Calculated properties

crystal; space group; functional; energy above the ground-state hull [meV atom⁻¹]; cohesive energy per atom [eV atom⁻¹]; DOS at the Fermi level [per eV per atom]; band value of the electronic specific heat coefficient [mJ/(mol K²)]; ρ_calc [g/cm³]; formation enthalpy with spin-orbit coupling [eV atom⁻¹]
Bi4Hg2YbEu; I4mm, no. 107; r2SCAN+rVV10; 16; 2.55; 0.45; 8.56; 11.64; -0.523